{"compound": "Pt₇Ga", "space_group": "#225", "method": "r²SCAN", "total magnetic moment per formula unit [μB]": 0.00}